Task: estimate the r2SCAN result for Zn2V5 in I4/mmm.
Answer: mean atoms-in-molecules (AIM) basin volume for V 13.3 Å3 and mean atoms-in-molecules (AIM) basin volume for Zn 15.6 Å3

Task: estimate the r2SCAN result for SnBa3O4 in Pmn2_1.
Answer: mean atoms-in-molecules (AIM) basin volume for Ba 24.5 Å3, mean atoms-in-molecules (AIM) basin volume for Sn 23.5 Å3 and mean atoms-in-molecules (AIM) basin volume for O 16.3 Å3

Task: estimate the r2SCAN result for SnPt2Hf2 in P4/mbm.
Answer: mean atoms-in-molecules (AIM) basin volume for Hf 13.2 Å3, mean atoms-in-molecules (AIM) basin volume for Pt 23.3 Å3 and mean atoms-in-molecules (AIM) basin volume for Sn 22.9 Å3

Q: What does r2SCAN give for Ba3Ga2Al4 in C2/m?
A: The mean atoms-in-molecules (AIM) basin volume for Ba is 30.3 Å3, the mean atoms-in-molecules (AIM) basin volume for Ga is 34.0 Å3 and the mean atoms-in-molecules (AIM) basin volume for Al is 25.6 Å3.

Task: estimate the r2SCAN result for Pt2MgCa2 in Immm.
Answer: mean atoms-in-molecules (AIM) basin volume for Ca 14.2 Å3, mean atoms-in-molecules (AIM) basin volume for Mg 8.7 Å3 and mean atoms-in-molecules (AIM) basin volume for Pt 36.3 Å3

Q: What does r2SCAN give for Ca2MgIn6 in P-3m1?
A: The mean atoms-in-molecules (AIM) basin volume for Ca is 16.5 Å3, the mean atoms-in-molecules (AIM) basin volume for Mg is 8.0 Å3 and the mean atoms-in-molecules (AIM) basin volume for In is 32.8 Å3.

Task: estimate the r²SCAN+rVV10 result for RhSr4I3 in P2/c.
Answer: mean atoms-in-molecules (AIM) basin volume for Sr 22.7 Å3, mean atoms-in-molecules (AIM) basin volume for Rh 48.6 Å3 and mean atoms-in-molecules (AIM) basin volume for I 53.8 Å3

Task: estimate the r2SCAN result for half-Heusler YNiBi in F-43m.
Answer: mean atoms-in-molecules (AIM) basin volume for Y 16.1 Å3, mean atoms-in-molecules (AIM) basin volume for Ni 18.2 Å3 and mean atoms-in-molecules (AIM) basin volume for Bi 32.8 Å3